Holes in As₄CdIn₄Se (space group #160) was studied in HSE06 + SOC, where its S at carrier concentration 1e+18 cm⁻³ and T = 300 K equals 354 μV/K, its S at carrier concentration 1e+19 cm⁻³ and T = 300 K equals 170 μV/K, its S at carrier concentration 1e+20 cm⁻³ and T = 300 K equals 66 μV/K and its S at carrier concentration 1e+21 cm⁻³ and T = 300 K equals 36 μV/K.
Within HSE06 + SOC, holes in Bi3InO7 (space group C2221) is found to have a S at carrier concentration 1e+18 cm⁻³ and T = 300 K of 659 μV/K, a S at carrier concentration 1e+19 cm⁻³ and T = 300 K of 516 μV/K, a S at carrier concentration 1e+20 cm⁻³ and T = 300 K of 324 μV/K and a S at carrier concentration 1e+21 cm⁻³ and T = 300 K of 154 μV/K.
Holes in CrP₂ (space group #12) was studied in HSE06 + SOC, where its S at carrier concentration 1e+18 cm⁻³ and T = 300 K equals 16 μV/K, its S at carrier concentration 1e+19 cm⁻³ and T = 300 K equals 16 μV/K, its S at carrier concentration 1e+20 cm⁻³ and T = 300 K equals 16 μV/K and its S at carrier concentration 1e+21 cm⁻³ and T = 300 K equals 13 μV/K.
Within r2SCAN + SOC, holes in Mg₂O₆SnTi (space group #146) is found to have a S at carrier concentration 1e+18 cm⁻³ and T = 300 K of 811 μV/K, a S at carrier concentration 1e+19 cm⁻³ and T = 300 K of 613 μV/K, a S at carrier concentration 1e+20 cm⁻³ and T = 300 K of 415 μV/K and a S at carrier concentration 1e+21 cm⁻³ and T = 300 K of 222 μV/K.
Within HSE06 + SOC, holes in CsGa₇ (space group #166) is found to have a S at carrier concentration 1e+18 cm⁻³ and T = 300 K of -31 μV/K, a S at carrier concentration 1e+19 cm⁻³ and T = 300 K of -31 μV/K, a S at carrier concentration 1e+20 cm⁻³ and T = 300 K of -33 μV/K and a S at carrier concentration 1e+21 cm⁻³ and T = 300 K of 2 μV/K.
Within HSE06 + SOC, electrons in PRuSb (space group #31) is found to have a S at carrier concentration 1e+18 cm⁻³ and T = 300 K of -479 μV/K, a S at carrier concentration 1e+19 cm⁻³ and T = 300 K of -288 μV/K, a S at carrier concentration 1e+20 cm⁻³ and T = 300 K of -134 μV/K and a S at carrier concentration 1e+21 cm⁻³ and T = 300 K of -39 μV/K.
Electrons in CdMgTe₂ (space group #115) was studied in r2SCAN + SOC, where its S at carrier concentration 1e+18 cm⁻³ and T = 300 K equals -259 μV/K, its S at carrier concentration 1e+19 cm⁻³ and T = 300 K equals -98 μV/K and its S at carrier concentration 1e+20 cm⁻³ and T = 300 K equals -29 μV/K.
Holes in InS₂Tl (space group #166) was studied in HSE06 + SOC, where its S at carrier concentration 1e+18 cm⁻³ and T = 300 K equals 461 μV/K, its S at carrier concentration 1e+19 cm⁻³ and T = 300 K equals 265 μV/K, its S at carrier concentration 1e+20 cm⁻³ and T = 300 K equals 93 μV/K and its S at carrier concentration 1e+21 cm⁻³ and T = 300 K equals 22 μV/K.
Within HSE06 + SOC, holes in AlCdCuTe₃ (space group #8) is found to have a S at carrier concentration 1e+18 cm⁻³ and T = 300 K of 397 μV/K, a S at carrier concentration 1e+19 cm⁻³ and T = 300 K of 214 μV/K, a S at carrier concentration 1e+20 cm⁻³ and T = 300 K of 91 μV/K and a S at carrier concentration 1e+21 cm⁻³ and T = 300 K of 29 μV/K.
Within r2SCAN + SOC, holes in HgMoO₄ (space group #15) is found to have a S at carrier concentration 1e+18 cm⁻³ and T = 300 K of 634 μV/K, a S at carrier concentration 1e+19 cm⁻³ and T = 300 K of 436 μV/K, a S at carrier concentration 1e+20 cm⁻³ and T = 300 K of 245 μV/K and a S at carrier concentration 1e+21 cm⁻³ and T = 300 K of 94 μV/K.
Holes in HfO₆PtSr₂ (space group #12) was studied in HSE06 + SOC, where its S at carrier concentration 1e+18 cm⁻³ and T = 300 K equals 732 μV/K, its S at carrier concentration 1e+19 cm⁻³ and T = 300 K equals 534 μV/K, its S at carrier concentration 1e+20 cm⁻³ and T = 300 K equals 337 μV/K and its S at carrier concentration 1e+21 cm⁻³ and T = 300 K equals 152 μV/K.
Electrons in As₃S₆Sc (space group #11) was studied in HSE06 + SOC, where its S at carrier concentration 1e+18 cm⁻³ and T = 300 K equals -500 μV/K, its S at carrier concentration 1e+19 cm⁻³ and T = 300 K equals -304 μV/K and its S at carrier concentration 1e+20 cm⁻³ and T = 300 K equals -120 μV/K.
Electrons in Ca₂O₄Sn (space group #55) was studied in r2SCAN + SOC, where its S at carrier concentration 1e+18 cm⁻³ and T = 300 K equals -374 μV/K, its S at carrier concentration 1e+19 cm⁻³ and T = 300 K equals -186 μV/K and its S at carrier concentration 1e+20 cm⁻³ and T = 300 K equals -55 μV/K.
Electrons in CdHg₃Se₄ (space group #31) was studied in r2SCAN + SOC (remark: The undoped crystal's own electrons and holes change the coefficient by 10 μV/K or more up to 10¹⁸ per cm³ at 300 K, up to 10¹⁸ at 600 K and up to 10¹⁹ at 900 K, and the second set's often at heavier doping and lower temperature too. Those values hang on the gap, and on giving electrons and holes the same relaxation time. r2SCAN can close a real gap. HSE06 gives these bands a gap of 0.21 eV), where its S at carrier concentration 1e+18 cm⁻³ and T = 300 K equals -84 μV/K and its S at carrier concentration 1e+19 cm⁻³ and T = 300 K equals -45 μV/K.
Electrons in columbite-type MgO₆V₂ (space group #60) was studied in r2SCAN + SOC (remark: The electrons are so heavy that they may hop rather than move in bands, which the calculation assumes), where its S at carrier concentration 1e+18 cm⁻³ and T = 300 K equals -729 μV/K, its S at carrier concentration 1e+19 cm⁻³ and T = 300 K equals -531 μV/K, its S at carrier concentration 1e+20 cm⁻³ and T = 300 K equals -335 μV/K and its S at carrier concentration 1e+21 cm⁻³ and T = 300 K equals -158 μV/K.
Within HSE06 + SOC, electrons in Cu₂S₅Sr₂Zr (space group #12) is found to have a S at carrier concentration 1e+18 cm⁻³ and T = 300 K of -459 μV/K, a S at carrier concentration 1e+19 cm⁻³ and T = 300 K of -266 μV/K, a S at carrier concentration 1e+20 cm⁻³ and T = 300 K of -110 μV/K and a S at carrier concentration 1e+21 cm⁻³ and T = 300 K of -31 μV/K.